Calculated properties

## Bi17W3O33 (P1)
r²SCAN+U results
cell volume V (53 atoms): 853.8 Å³

## In₃Ga₂AlAs₆ (P3m1, #156)
PET-OMat-S+D3(BJ) (machine-learned potential) results
cell volume V (12 atoms): 308.4 Å³

## Pt4NiHg (P4/mmm)
MACE-MPA-0 (machine-learned potential) results
cell volume V (Z = 1): 94.46 Å³

## NaLi₂AgTa₄O₁₂ (Immm, #71)
DFT (r2SCAN) results
cell volume V: 455.6 Å³
number of formula units Z: 2

## Rh₂IrAl (I4/mmm, #139)
DFT (r2SCAN) results
cell volume V: 110.1 Å³
number of formula units Z: 2
volume per atom: 13.76 Å³

## Li₂Ir (P6₃/mmc, #194)
DFT (r2SCAN) results
cell volume V: 87.00 Å³
number of formula units Z: 2

## SrLaPdIn (F4̄3m, #216)
DFT (r2SCAN) results
cell volume V: 455.8 Å³
number of atoms in the cell: 16

## AgAuSn₈ (C222, #21)
DFT-PBEsol results
cell volume V: 528.3 Å³
number of formula units Z: 2